Simulation summary

ordered Mg0.25Zn0.75Se in I-42m, tetragonal (bands: hse06, direction: fastest, kelvin: 300, field: 20, length: 50, mass: 0.155, screening: 0.063) was studied in ensemble Monte Carlo (on r²SCAN's valleys corrected by HSE06, with an input set by hand) (remark: with an input chosen by hand), where its maximum drift velocity of electrons equals 1.72 10⁷ cm/s, its field at which electrons reach 90% of their maximum velocity equals 38 kV/cm, its field at the electrons' peak velocity equals 49 kV/cm, its fall of the electrons' velocity between the field of its maximum and twice that field equals 31 %, its drift velocity of electrons at 20 kV/cm equals 0.88 10⁷ cm/s and its mean energy of electrons at 20 kV/cm equals 0.055 eV.